{"compound": "Ca₄InSnN₂", "space_group": "Amm2, no. 38", "method": "DFT-r2SCAN", "C44 [GPa]": 25.5, "C55 [GPa]": 50.7, "C66 [GPa]": 35.6}